the study of doping limits (r²SCAN+rVV10, against HSE06's band edges) gives CsMgP [#129] a p-type doping limit relative to the valence band maximum of -0.22 eV, an n-type Fermi-level limit below E$_{C}$ of -0.52 eV and a max(n-type doping limit below CBM, p-type doping limit above VBM) of -0.22 eV.
the study of doping limits (r²SCAN, against HSE06's band edges) gives ScAlP2 [P3m1] a p-type doping limit relative to the valence band maximum of 0.39 eV and an n-type Fermi-level limit below E$_{C}$ of -0.51 eV.